| formula | space group | case | theory | remark | result |
|---|---|---|---|---|---|
| NaPtI4 | C2/m | - | r2SCAN+rVV10 | - | net spin moment 0.00 μB per atom |
| LiSm2MnS5 | Cmc21 | - | r²SCAN | - | separation of the two highest valence bands in the VBM spin channel 0.01 eV |
| MnPtO4 | P-1 | - | PBE0 | - | calculated E_g 2.88 eV |
| OsHBr2Cl4 | C2/m | -3% biaxial strain in the (100) plane, other dimensions held | HSE06+D3 | - | calculated E_g 1.79 eV |
| ordered BaZr0.5Ti0.5S3 | R-3m | - | HSE06 + SOC | - | 600 K conductivity-to-relaxation-time ratio (undoped) 0.0061 ×10¹⁸ per Ω m s; 900 K conductivity-to-relaxation-time ratio (undoped) 0.097 ×10¹⁸ per Ω m s |
| Hf2In3 | P4/m | - | r²SCAN | - | ε′(633 nm) 5.2; ε_2 at 633 nm 23 |
| Rb2PdH6 | Fm-3m | - | HSE06+BSE | - | energy of the first bright exciton 3.742 eV; real part of the complex refractive index at 589 nm with excitonic effects 1.958 |
| V4WRu | Cmmm | - | HSE | - | density of states within about 0.2 eV of the Fermi energy 0.383 states/eV per atom; VRH shear modulus G 115.9 GPa; aggregate Young's modulus Y (VRH) 302.4 GPa; polycrystalline Poisson's ratio ν (Hill average) 0.305; polycrystalline P-wave velocity 6.395 km s⁻¹; transverse acoustic velocity v_T in polycrystalline form 3.388 km s⁻¹ |
| Zr2Sb | C2/m | - | r²SCAN | - | interband contribution to ε_2 at 0.5 eV 54; interband contribution to ε_2 at 0.75 eV 32; interband contribution to ε_2 at 1 eV 27; interband contribution to ε_2 at 1.25 eV 23; interband contribution to ε_2 at 1.5 eV 20; interband contribution to ε_2 at 2 eV 20 |
| NbAs2 (001)/CuAl (10-1) stack | - | - | r2SCAN+rVV10 | - | interface separation energy 2.65 J/m^2; minimum distance across the interface d_min 2.39 Å; work function difference (NbAs2 minus CuAl) -0.476 eV |
| TiWAs2 | Imm2 | - | r²SCAN | - | total DOS at the Fermi energy calculated with SOC 0.10 per eV per atom |
| CaZrSi6O15·2H2O | C2/m | - | r²SCAN | - | minimum H–O interatomic distance 0.97 Å; minimum Si–O interatomic distance 1.58 Å; minimum Zr–O interatomic distance 2.04 Å; minimum Ca–O interatomic distance 2.34 Å |
| Ni3Sn4 | C2/m | - | r²SCAN | - | highest phonon energy ħω_max 30 meV |
| PdCu9Au2 | P4/mmm | - | r²SCAN | - | electric field gradient V_zz at Pd 0.11 ×10²¹ V/m²; (V_xx − V_yy)/V_zz at the Pd site 0.00; abs(C_Q) for Pd 1.72 MHz; highest pure quadrupole resonance frequency of palladium 0.516 MHz |
| Ta5Mo11 | P4/mmm | double counting: fixed, bands: r2scan, kelvin: 600 | r2SCAN+DMFT at 600 K with a fixed double counting | - | smaller of the magnetic-ion shares of the valence and conduction band edge states in DMFT, taken as 0 when no gap exists or a wide band sets it 0.00 % |
| amorphous Hf0.48Ti0.19Ta0.18Si0.15O2.09 | - | - | r2SCAN+rVV10 | a learned potential made the glass | mass density 7.168 g cm⁻³; E 120.903 GPa; average coordination number of the cations 5.781; mean bond length 1.999 Å; ΔE_f -3.375 eV/atom |
| BiZrS2 | C2/c | - | r²SCAN | - | spectral width of the hyperbolic regime 0.00 eV; average interband ε₂ between 800 and 2500 nm 16 |
| BaCaBiI | R-3m | - | r2SCAN+rVV10 | - | effective mass of electrons 0.58 m_e |
| CaN2Cl2 | C2/m | - | MACE-MPA-0+D3(BJ) (machine-learned potential) | - | lowest ω_opt(Γ) (< 0 if imaginary) 46.17 cm^-1 |
| NiMnP2O7 | C2 | - | HSE | - | calculated lowest direct bandgap 4.78 eV |
| CuBe2GaS4 | I-4 | - | r2SCAN+rVV10 | - | volume 16.2 Å3/atom |
| Ba2NiRuO6 | Fm-3m | - | r2SCAN+U | - | formation energy -2.07 eV/atom |
| Sr2PdCu | R3m | -3% biaxial strain in the (11-20) plane, other dimensions held | GGA-PBEsol | - | lowest ω_opt(Γ) (< 0 if imaginary) 77.33 cm^-1 |
| Al7PAs4Sb2 | R3m | - | r2SCAN0+SOC | - | calculated smallest direct gap 2.180 eV |
| Y3VO6 | Cmc21 | - | HSE | - | calculated E_g 3.08 eV |
| 6H-CaAlSi | - | - | r²SCAN | - | lattice vibrational free energy at 50 K 41 meV/atom; lattice vibrational free energy at 100 K 38 meV/atom; lattice vibrational free energy at 200 K 23 meV/atom; lattice vibrational free energy at 298 K -2 meV/atom; lattice vibrational free energy at 600 K -119 meV/atom; lattice vibrational free energy at 1000 K -332 meV/atom |
| I41md NbAs(001) on P-3m1 Hf2N2S(01-11) | - | - | r2SCAN+rVV10 | - | minimum distance across the interface d_min 1.99 Å |
| CoIn2 | I4/mcm | - | r²SCAN | doubtful | elastic modulus C33 234.1 GPa; elastic modulus C44 40.48 GPa; max. Γ phonon freq. (computed cell) 236.6 cm^-1; polycrystalline Poisson's ratio ν (Hill average) 0.276; polycrystalline P-wave velocity 4.554 km s⁻¹; transverse acoustic velocity v_T in polycrystalline form 2.533 km s⁻¹ |
| ZrSnSe2 | R-3m | - | r2SCAN+rVV10 | - | average Bader charge of Zr 1.86 e; average Bader charge of Sn 0.34 e; average Bader charge of Se -1.10 e |
| Ag5ZnF8 | I-4 | - | r2SCAN shifted to the HSE06 gap | - | refractive index n (λ → ∞) 2.11; ε_∞ 4.43; RI at 589 nm 3.34; birefringence Δn at long wavelengths 0.374; optical birefringence at 589 nm 2.005; energy at which direct absorption first reaches 1 per micrometre 1.91 eV |
| Pd6SiSb2 | P31m | Pb substituting for Sb, 1 in 12 | HSE | - | density of states within about 0.4 eV of the Fermi energy 0.248 states/eV per atom |
| ordered Mg0.8Zn0.2O | Immm | -3% biaxial strain in the (010) plane, other dimensions held | SCAN | - | calculated E_g 4.52 eV |